{"formula": "Ni₁₀LaSr", "sg": "Pmmm", "xc": "r²SCAN", "Vzz at the Sr nucleus [×10²¹ V/m²]": 5.03, "(Vxx − Vyy)/Vzz at the Sr site": 0.03, "Sr quadrupolar coupling magnitude [MHz]": 37.1, "highest zero-field quadrupole resonance frequency of the Sr nuclei [MHz]": 6.18, "Vzz at the La nucleus [×10²¹ V/m²]": 6.53, "(Vxx − Vyy)/Vzz at the La site": 0.12}
{"formula": "ZrLi₂Rb₂Se₄", "sg": "C2/m", "xc": "r2SCAN+rVV10", "V/N [Å³/atom]": 25}